formula & symmetry & system & theory & result \\
\hline
Hf$_{4}$C$_{2}$SbP & P-6m2 & - & DFT (r2SCAN) & spectral width of the indefinite-permittivity range 0.07 eV; ⟨ε$_{2}$^inter⟩ (800–2500 nm) 39 \\
copper zinc aluminum telluride CuZn$_{2}$AlTe$_{4}$ & I-42m & at 600 K & r²SCAN+rVV10 & κ$_{L}$ along a 5.4 W/m-K; lattice contribution to the b-axis thermal conductivity 5.4 W/m-K; lattice thermal conductivity along the c axis 5.4 W/m-K \\